Calculated properties

crystal	space group	theory	result
In<sub>2</sub>GaI<sub>3</sub>	Immm	r²SCAN+rVV10	unit cell volume (Z = 2) 462.6 Å³
Li<sub>2</sub>HfAs<sub>2</sub>	P-3m1	r²SCAN+rVV10	cell volume 90.75 Å³; number of atoms in the cell 5